Formula, Symmetry, Method, Result
LiCaHf2Sn2, P-4m2, DFT (PBE), unit-cell volume 139.8 Å³; number of atoms in the cell 6
YSc2N3, "P-3m1, #164", PW91, unit-cell volume (Z = 1) 75.50 Å³
Ga3NAs2, "P3m1, #156", DFT (PBE), unit-cell volume (6 atoms) 117.8 Å³
Ge3As4, P63/m, PET-MAD-S 1.6 (machine-learned potential), unit-cell volume (Z = 2) 378.8 Å³
GeSi7, R3m, r2SCAN meta-GGA, "unit-cell volume (hexagonal axes, 24 atoms) 490.8 Å³"
CaPt3P, I4mm, BEEF-vdW, unit-cell volume (Z = 2) 181.5 Å³
In2CrVO6, "R3, #146", r2SCAN+U, "unit-cell volume (hexagonal axes, 30 atoms) 335.1 Å³"
NaZnAs, P4/nmm, DFT (PBEsol), unit-cell volume (Z = 2) 119.8 Å³; volume per atom 19.96 Å³
Li2CdGe, "Fm-3m, #225", r2SCAN meta-GGA, unit-cell volume (16 atoms) 260.0 Å³
Hf4O2AsTe, "P-6m2, #187", r2SCAN meta-GGA, unit-cell volume 131.8 Å³; number of formula units Z 1
MgTiF6, "C2/m, #12", DFT-LDA, unit-cell volume 205.1 Å³; number of atoms in the cell 16
Nb6PtAl, "Pm-3, #200", DFT-LDA, unit-cell volume 133.2 Å³; number of atoms in the cell 8
hexagonal TaB2, -, DFT (PBEsol), unit-cell volume 27.15 Å³; number of atoms in the cell 3
RaSr2RhO5, "Immm, #71", DFT (PBEsol), unit-cell volume (Z = 2) 271.0 Å³; volume per atom 15.05 Å³
Cd2P2O7, "P-1, #2", r2SCAN+rVV10, unit-cell volume 262.0 Å³; number of atoms in the cell 22
WPt4, I4/m, PET-OMat-S (machine-learned potential), unit-cell volume 155.3 Å³; number of atoms in the cell 10
V3O4F2, "C2/m, #12", r2SCAN+U, unit-cell volume 384.8 Å³; number of formula units Z 4
WCo4, "I4/m, #87", DFT (PBEsol), unit-cell volume 111.5 Å³; number of formula units Z 2
K2Sn2S5, "C2/c, #15", optB86b-vdW, unit-cell volume 946.4 Å³; number of atoms in the cell 36
C2H6IAs, "Pbca, #61", optB88-vdW, unit-cell volume 1130 Å³; number of atoms in the cell 80; volume per atom 14.13 Å³
Mn3CoIn4, "P4/mmm, #123", PET-OMat-S (machine-learned potential), unit-cell volume 135.6 Å³; number of atoms in the cell 8
CuZn2BSe4, "C2, #5", MACE-MPA-0 (machine-learned potential), unit-cell volume (Z = 2) 328.8 Å³
Ca5Au3, I4/mcm, r2SCAN meta-GGA, unit-cell volume 888.0 Å³; number of formula units Z 4
LaAl4, "I4/mmm, #139", r2SCAN meta-GGA, unit-cell volume (Z = 2) 212.2 Å³; volume per atom 21.22 Å³